{"compound": "TiCo2As2", "space_group": "P-3m1, #164", "method": "PBEsol", "unit cell volume [Å³]": 71.29, "number of atoms in the cell": 5}
{"compound": "LiHf2N3", "space_group": "P-3m1, #164", "method": "r2SCAN", "unit cell volume (Z = 1) [Å³]": 68.67}